First-principles data

bismuth selenide Bi3Se4 in R-3m, uniaxial [0001] strain of -2%; TM; DOS within ~0.2 eV of E_F: 0.379 states/eV per atom
TiRuAl5 in P4/mmm, -3% biaxial strain in the (001) plane; LAK; DOS within ~0.2 eV of E_F: 0.332 states/eV per atom